Computed values

face-centered cubic Al (110)/tetragonal CsN3 (100) stack / r2SCAN+rVV10 / shortest distance across the interface: 2.05 Å / potential step due to the interface dipole: 2.29 eV